Calculated properties

crystal; theory; remark; contact angle [degrees]
TiN(001) on ZrO2(100) (polar orthorhombic hafnia structure); r²SCAN+rVV10; this method failed a lab check: a work of adhesion's change between two substrates; 90.6